Crystal & Space group & Case & Theory & Remark & Result \\
\hline
Sc6Mn2Zn & Immm & - & r2SCAN & - & mean Bader atomic volume of scandium 15.7 Å3; mean Bader atomic volume of manganese 30.0 Å3; mean Bader atomic volume of zinc 34.5 Å3 \\
PtNi2CuAl2 & P4mm & - & WC & - & electronic density of states near the Fermi level (within about 0.2 eV) 0.476 states/eV per atom \\
Zr2ZnN & Cmcm & - & r2SCAN & - & superconducting critical temperature Tc at μ* = 0.10 4.8 K; superconducting critical temperature Tc at μ* = 0.16 2.2 K \\
orthorhombic GeSc2Zn3 & Fmmm & - & r2SCAN & - & computed band-gap energy 0.00 eV \\
monoclinic B10GdLa2O19 & C2 & - & r2SCAN & - & net spin moment 0.25 Bohr magnetons per atom \\
D022 niobium trialuminide & - & - & r2SCAN0 & - & heat of formation -0.60 eV atom⁻¹ \\
monoclinic C5H9LiO2 & P21/c & - & r2SCAN+rVV10 & - & ΔE_hull 51 meV/atom; E_coh per atom 4.49 eV atom⁻¹; crystallographic density Dx 1.25 g cm⁻³ \\
tetragonal Bi4Pd15Pt & P4/mmm & - & r2SCAN & - & R(450 nm) 64 %; R(550 nm) 66 %; R(633 nm) 66 %; R(650 nm) 65 % \\
trigonal SSe2Sr3(10-10) surface & P-3m1 & top layer Sr (out of SrSe), then Se (out of SrSe) and SrS, from the bulk band edges & r2SCAN+rVV10 & - & surface ionization potential 2.91 eV \\
MoRu3Ni2 & Amm2 & -1% uniaxial strain along [100] & rev-vdW-DF2 & - & average volume per atom 13.0 Å^3/atom \\
tetragonal AgCoPSr & P4/nmm & - & r2SCAN & - & largest sphere-integrated spin magnetic moment 0.61 Bohr magnetons \\
MnCuSb2 & P-3m1 & - & r2SCAN & - & mean net atomic charge of Mn from Bader analysis 0.59 e; mean net atomic charge of Cu from Bader analysis -0.01 e; mean net atomic charge of Sb from Bader analysis -0.29 e \\
monoclinic Al2Zn4Zr3 & C2/m & - & r2SCAN & - & 400–700 nm absorption cross section per volume of a sphere in water in the small-particle limit 15 μm²/μm³; 700–1350 nm absorption cross section per volume of a sphere in water in the small-particle limit 5.6 μm²/μm³ \\
hexagonal Fe6Ge6Nb & P6/mmm & - & r2SCAN & - & particle elongation (Gibbs–Wulff construction) 1; particle flatness (Wulff model) 1.11; Wulff-averaged surface energy 1.35 J/m²; formation energy at a particle size of 5 nm 0.034 eV atom⁻¹; equilibrium morphology sphericity 0.93 \\
monoclinic AsGePZn & Cc & electron carriers & r2SCAN with spin–orbit coupling & - & S at carrier concentration 1e+18 cm⁻³ and T = 300 K -424 μV/K; S at carrier concentration 1e+19 cm⁻³ and T = 300 K -243 μV/K; S at carrier concentration 1e+20 cm⁻³ and T = 300 K -113 μV/K; S at carrier concentration 1e+21 cm⁻³ and T = 300 K -48 μV/K \\
YNiGe3 & Cmmm & - & r2SCAN & without LO-TO splitting & ω_max(Γ) 310 cm^-1 \\